PBE gives rhombohedral Al5Co9Sc2Ti3 (R3m) a magnetic moment of 0.00 μB per atom.

r2SCAN+rVV10 gives cubic CaF2 (Fm-3m) a magnetic moment of 0.00 μB per atom.